First-principles data

Crystal	Symmetry	Theory	Magnetic moment [μB per formula unit]
SrMg<sub>2</sub>Pt<sub>3</sub>	P6/mmm, no. 191	DFT (r2SCAN)	0.00